Calculated properties

tetragonal Ta₂VW₆As in P4/nmm, tetragonal; r²SCAN; density 16.39 g/cm³; cohesive energy 7.29 eV/atom; states at Fermi level 0.34 per eV per atom
trigonal Tl₂Pb₃Cl₁₂ in P3̄, trigonal; r2SCAN+rVV10; density 5.00 g/cm³; energy above competing phases 59 meV/atom; cohesive energy 2.91 eV/atom
Ga2PAs in P-4m2; GGA-PBEsol; density 4.773 g/cm³; mean distance to the nearest neighbour 2.394 Å; lattice constant a 3.924 Å; lattice constant c 11.09 Å; mean distance from the Ga site to its 4 nearest neighbours 2.402 Å
monoclinic Rb₆W₂MoO₁₂ in C2/m, monoclinic; r²SCAN; density 4.54 g/cm³; energy above competing phases 0 meV/atom; cohesive energy 5.20 eV/atom
monoclinic Cs₃BN₂ in C2/c, monoclinic; r2SCAN+rVV10; density 4.90 g/cm³; energy above competing phases 11 meV/atom; cohesive energy 3.61 eV/atom
orthorhombic NiBe₂B in Pnma, orthorhombic; GGA-PBE; density 4.57 g/cm³; energy above competing phases 23 meV/atom; cohesive energy 4.86 eV/atom; states at Fermi level 0.37 per eV per atom
D03 Fe₃Si; r²SCAN; density 7.31 g/cm³; energy above competing phases -13 meV/atom; cohesive energy 4.87 eV/atom; states at Fermi level 0.69 per eV per atom; vs experiment: density 7.181 g/cm³ (X-ray)
PbSb2O6-type CaSb₂O₆; r2SCAN+rVV10; density 5.30 g/cm³; energy above competing phases -65 meV/atom; cohesive energy 4.90 eV/atom
monoclinic HgF₂·2H₂O in C2/m, monoclinic; optB86b-vdW; density 4.97 g/cm³; energy above competing phases 34 meV/atom; vs experiment: HgF2(H2O)2 (Pbcn): density 5.72 g/cm³ (single crystal, measured density)
orthorhombic Tl₄HgTeSe₂ in Ibam, orthorhombic; r2SCAN+rVV10; density 8.98 g/cm³; energy above competing phases 8 meV/atom; cohesive energy 2.61 eV/atom
hexagonal CsSb₄O₆I in P6/mmm, hexagonal; r2SCAN+rVV10; density 5.04 g/cm³; energy above competing phases 36 meV/atom; cohesive energy 4.01 eV/atom
LaRh4As12 in Im-3; r²SCAN; density 7.55 g/cm³; energy above competing phases 100 meV/atom; cohesive energy 4.10 eV/atom; states at Fermi level 0.62 per eV per atom
trigonal KAlWO₅ in P3̄m1, trigonal; r²SCAN; density 4.63 g/cm³; cohesive energy 5.91 eV/atom
tetragonal Zr₂TiTe in I4̄, tetragonal; r²SCAN; density 6.88 g/cm³; energy above competing phases 81 meV/atom; cohesive energy 5.06 eV/atom; states at Fermi level 0.75 per eV per atom
orthorhombic MnWI₅ in Cmme, orthorhombic; r2SCAN+U; density 4.67 g/cm³
Zn2GaSbO6 in R3; r²SCAN; density 6.66 g/cm³; energy above competing phases 42 meV/atom; cohesive energy 4.25 eV/atom